Simulation summary

* ordered BaSi₀.₂₅Ge₀.₇₅ [#8]: hybrid DFT (HSE06) cell volume V (16 atoms) 522.9 Å³
* Ru3Co2Al5 [P2/m]: SevenNet-0 (machine-learned potential) cell volume V (Z = 1) 129.3 Å³
* Ag₂S₄SiZn [#5]: DFT-PBEsol cell volume (Z = 2) 322.5 Å³, volume per atom 20.16 Å³
* Ba₅OP₂Se [#123]: hybrid DFT (HSE06) unit cell volume (Z = 1) 302.1 Å³
* Sb4Se4ICl3 [Cm]: rVV10 cell volume V 726.8 Å³, number of formula units Z 2, volume per atom 30.29 Å³
* Cu₂MgS₃SeSi [#31]: DFT (r2SCAN) cell volume V 310.9 Å³, number of atoms in the cell 16
* Ba₂CuGe₂O₇ [#113]: DFT (r2SCAN) cell volume 393.2 Å³, number of formula units Z 2
* AgCuTi [#107]: BEEF-vdW volume of the unit cell 94.67 Å³, number of atoms in the cell 6
* GePtSe [#198]: DFT-PBEsol cell volume (12 atoms) 218.7 Å³
* Ce3ZnN [P4/mmm]: DFT-PBEsol cell volume V (Z = 1) 101.4 Å³, volume per atom 20.27 Å³
* ordered GaSe₀.₅S₀.₅ [#156]: SevenNet-l3i5+D3(BJ) (machine-learned potential) volume of the unit cell 368.0 Å³, number of atoms in the cell 16
* BaCu₂Rh [#166]: PET-OMAD-S (machine-learned potential) cell volume (hexagonal axes, Z = 3) 251.2 Å³, volume per atom 20.93 Å³
* AlO₃Sc [#140]: DFT (r2SCAN) conventional cell volume 186.7 Å³, number of formula units Z 4, volume per atom 9.336 Å³
* Ag₅CuSc₄ [#65]: hybrid DFT (HSE06) volume of the unit cell 379.1 Å³, number of formula units Z 2, volume per atom 18.95 Å³
* NbSe₅Ta [#107]: SevenNet-l3i5 (machine-learned potential) unit cell volume 591.4 Å³, number of formula units Z 2, volume per atom 42.24 Å³
* L12 TaRh3 [Pm-3m]: DFT (r2SCAN) unit-cell volume 57.68 Å³, number of formula units Z 1, volume per atom 14.42 Å³